Calculated properties

formula & space group & functional & distance to the next valence band [eV] \\
\hline
LiTlZnS2 & I-4m2 & DFT (r2SCAN) & 0.33 \\
TlRbFr2Cl6 & Fm-3m & r2SCAN+rVV10 & 0.00 \\
KGeBrF2 & P2_1/m & r2SCAN+rVV10 & 0.00 \\
C10H18O3 & P-1 & r2SCAN+rVV10 & 0.00 \\
Mo3InMgLiO12 & P-1 & DFT (r2SCAN) & 0.04 \\
DyK3As2S8 & C2/c & r2SCAN+rVV10 & 0.13 \\
C24H20Br2N2O4 & P-1 & r2SCAN+rVV10 & 0.00 \\
C5H6ClN3O & P2_1/c & r2SCAN+rVV10 & 0.00 \\
NbAlCl8 & Cmcm & r2SCAN+rVV10 & 0.03 \\
Cs2PbCdBr6 & Fm-3m & r2SCAN+rVV10 & 0.75 \\
KCaF3 & Pm-3m & DFT (r2SCAN) & 0.00 \\
SrCu2SiS4 & I-42m & DFT (r2SCAN) & 0.74 \\